formula; symmetry; system; functional; remark; result
monoclinic Pd4Ag3Au2; #12; -; DFT-r2SCAN; -; electronic density of states N(E_F) with SO coupling 0.33 per eV per atom
EuY(BO3)2; R-3; -; DFT-r2SCAN; -; average electron effective mass 17.00 m₀
Ag2ZnSiSe4; I-4; -; diffusion Monte Carlo on cohesion (with LDA's fixed nodes); -; DMC cohesive energy 3.15 eV/atom
HgZnSe2; Pna21; (110) surface, ending in HgSe over HgSe, from the bulk band edges; r2SCAN+rVV10; -; surface ionisation energy 5.59 eV
ScAgGa; P-6m2; -; DFT-r2SCAN; -; E_f -0.48 eV/atom
tetragonal NiPdPtZn; #119; -; r2SCAN+SOC; -; "orbital magnetic moment of nickel with spins along c 0.067 μB; orbital contribution to the Pt magnetic moment with spins oriented along the a axis 0.065 μB"
triclinic C22H20Mn2N4O12P2; #2; -; r2SCAN+rVV10; -; "G 9.4 GPa; elastic modulus 24.6 GPa; ν 0.31; D_calc 1.84 g/cm^3; bulk modulus −V(∂P/∂V) 20.4 GPa; A^U 2.1"
NbNi2B2; Cmc21; -; DFT-r2SCAN; metallic, and in good metals electrons carry most of the heat; "B/G 1.86; longitudinal sound velocity 7.79 km s⁻¹; transverse sound velocity 4.36 km s⁻¹; average sound velocity 4.86 km s⁻¹; Debye temperature (Θ_D) 677 K; minimal lattice thermal conductivity (k_min) 2.0 W m-1 K-1"
tetragonal SrYPt4Si4; #99; -; DFT-r2SCAN; -; "Fermi-level DOS projected onto Sr 4d orbitals (per eV per Sr atom) 0.47; Fermi-level DOS projected onto Y 4d orbitals (per eV per Y atom) 0.54; Fermi-level DOS projected onto Pt 5d orbitals (per eV per Pt atom) 0.30; Fermi-level DOS projected onto Si 3p orbitals (per eV per Si atom) 0.36"
monoclinic La3Ti3O8Se2; #11; -; r2SCAN+U; -; "number of electrons in occupied 2p states per O atom 4.8; VBM-referenced center of mass of the occupied O 2p partial DOS -4.79 eV; number of electrons in occupied 4p states per Se atom 4.7; VBM-referenced center of mass of the occupied Se 4p partial DOS -2.25 eV"
trigonal SrMgRu2O8; #164; -; DFT-r2SCAN; -; "principal EFG component V_zz at the Sr site -12.4 ×10²¹ V/m²; EFG asymmetry (Sr) 0.01; Sr NQCC (absolute value) 91.4 MHz; highest pure quadrupole resonance frequency of strontium 15.2 MHz; principal EFG component V_zz at the Mg site -0.46 ×10²¹ V/m²; EFG asymmetry (Mg) 0.01"
beta-zirconium(IV) molybdate; -; -; DFT-r2SCAN; -; "vibrational Helmholtz free energy at 50 K 75 meV per atom; vibrational Helmholtz free energy at 100 K 73 meV per atom; vibrational Helmholtz free energy at 200 K 64 meV per atom; vibrational Helmholtz free energy at 298 K 48 meV per atom; vibrational Helmholtz free energy at 600 K -35 meV per atom; vibrational Helmholtz free energy at 1000 K -200 meV per atom"